First-principles data

compound	symmetry	theory	result
Sr2Nb5O9	P4/mmm, tetragonal	r2SCAN+rVV10	unit cell volume 205.8 Å³; number of formula units Z 1
TiMoRu3Ni3	P4mm, tetragonal	vdW-DF2	volume of the conventional unit cell (Z = 1) 113.3 Å³
Cs3InF6	Fm-3m	PET-MAD-S 1.6 (machine-learned potential)	conventional cell volume 916.4 Å³; number of atoms in the cell 40; volume per atom 22.91 Å³
CdI2-type magnesium diiodide	-	PET-OMAD-S+D3(BJ) (machine-learned potential)	conventional cell volume (3 atoms) 93.00 Å³
MgCu4P2	P42/mnm	r2SCAN	unit cell volume 189.6 Å³; number of formula units Z 2
TaRh	P2/m, monoclinic	PBEsol	unit-cell volume (Z = 3) 92.55 Å³
Ti2SSe3	P-1, triclinic	r2SCAN+rVV10	unit cell volume 265.1 Å³; number of formula units Z 2
Gd2Pd2O5	P42/m	r2SCAN	unit cell volume 230.6 Å³; number of formula units Z 2
cadmium(II) sulfide (CdS)	P4_2/mnm, tetragonal	PET-MAD-S 1.6 (machine-learned potential)	cell volume (8 atoms) 212.3 Å³
CsFe2(PO4)2	I-4, tetragonal	r2SCAN	cell volume V 1007 Å³; number of atoms in the cell 52
RbNa2P	Pmmn, orthorhombic	HSE06	unit cell volume (Z = 2) 239.7 Å³
MoPt2-type VPt2	-	PBEsol	unit-cell volume 85.06 Å³; number of formula units Z 2; volume per atom 14.18 Å³
elpasolite Cs2NaTbCl6	-	r2SCAN+rVV10	cell volume 1210 Å³; number of formula units Z 4
Ag3Al4	Amm2, orthorhombic	r2SCAN	cell volume 234.9 Å³; number of atoms in the cell 14; volume per atom 16.78 Å³
hexagonal gallium monotelluride	-	LDA	cell volume (Z = 4) 234.8 Å³
ordered Si0.5Ge0.5	P6_3/mmc, hexagonal	LDA	volume of the conventional unit cell 68.91 Å³; number of atoms in the cell 4
TaTiMo2	C2/m	r2SCAN+D3(BJ)-ATM+SOC	unit cell volume (8 atoms) 129.3 Å³
Sr5V2SbO10	Cm	PBE+U	unit cell volume (Z = 2) 537.1 Å³; volume per atom 14.92 Å³
Cu3Au-type NbIr3	-	PBEsol+D3(BJ)	volume of the conventional unit cell (4 atoms) 57.10 Å³
Fe5Co4Si	R-3m	r2SCAN	volume of the conventional unit cell (hexagonal axes) 336.0 Å³; number of atoms in the cell 30
InMnSn	P4/nmm, tetragonal	r2SCAN	unit cell volume 133.3 Å³; number of atoms in the cell 6
LaZnAl	P4/nmm	PBEsol	cell volume (Z = 2) 134.5 Å³; volume per atom 22.42 Å³
K2SrBe2F8	R-3m, rhombohedral	HSE06	conventional cell volume (hexagonal axes, Z = 3) 527.5 Å³
Nb2VBi	P4/mmm, tetragonal	HSE06	unit-cell volume 73.31 Å³; number of atoms in the cell 4
Y2Pt3Si	R-3m, rhombohedral	r2SCAN+SOC	unit cell volume (hexagonal axes) 322.7 Å³; number of atoms in the cell 18
Sc4Bi3Se	R-3m, rhombohedral	r2SCAN	volume of the conventional unit cell (hexagonal axes, 24 atoms) 608.2 Å³
Ca2MgRu2	Immm, orthorhombic	HSE06	cell volume V 218.8 Å³; number of formula units Z 2; volume per atom 21.88 Å³
K2Li14Pb3O14	Immm, orthorhombic	r2SCAN	cell volume V (66 atoms) 735.9 Å³
RbCuF6	R-3, rhombohedral	PET-MAD-S 1.6+D3(BJ) (machine-learned potential)	unit cell volume (hexagonal axes) 348.0 Å³; number of atoms in the cell 24; volume per atom 14.50 Å³
Ir3BSb	P2_1/m, monoclinic	r2SCAN+rVV10	unit-cell volume (Z = 12) 918.0 Å³; volume per atom 15.30 Å³
Sn7GeS2Se4Te2	I4mm, tetragonal	PET-OMat-S (machine-learned potential)	volume of the conventional unit cell (32 atoms) 912.3 Å³
CoNiSi4	C2/m	SevenNet-0 (machine-learned potential)	unit cell volume 314.5 Å³; number of formula units Z 4